Crystal  Space group  Theory  Result
Lu2CrO6  I-42m  DFT (r2SCAN)  conventional cell volume (18 atoms) 230.6 Å³
Sn6PtSr2  P-3m1  PET-MAD-S 1.6 (machine-learned potential)  conventional cell volume 244.4 Å³; number of atoms in the cell 9
body-centered cubic sodium  -  PET-MAD-S 1.6 (machine-learned potential)  conventional cell volume (2 atoms) 75.27 Å³; volume per atom 37.63 Å³
Cr2AlC (chromium aluminum carbide)  R3m  MACE-MPA-0 (machine-learned potential)  conventional cell volume (hexagonal axes, Z = 3) 132.8 Å³